| Crystal | Symmetry | Case | Theory | Remark | Result |
|---|---|---|---|---|---|
| Au5Sn | R32 | -1.5% biaxial strain in the (0001) plane | hybrid DFT (HSE06) | doubtful: the k-mesh, or the interpolation on it, may be too coarse | density of states within about 0.2 eV of the Fermi energy 0.191 states/eV per atom; strain energy 4.563 meV per atom |
| rhombohedral AsGeZr2 | R-3m | - | DFT (r2SCAN) | - | electric field gradient asymmetry η at the arsenic nucleus 0.00; As quadrupolar coupling magnitude 1.79 MHz; highest-frequency As NQR line 0.897 MHz |
| tetragonal Co10Cu2MoW3 | P4/mmm | at 5 GPa | DFT (r2SCAN) | doubtful: a reported test of magnetic order or of stability may not show what is said of it | total magnetic moment per atom 0.31 μ_B/atom |
| orthorhombic Sn2Y | Cmcm | - | DFT (r2SCAN) | - | ⟨V_Bader⟩(Y) 17.2 Å^3; ⟨V_Bader⟩(Sn) 31.0 Å^3 |